First-principles data

DFT-r2SCAN run on Na4Bi2Te (I4/mmm) finished: transmittance of daylight through a film 10 nm thick = 90 %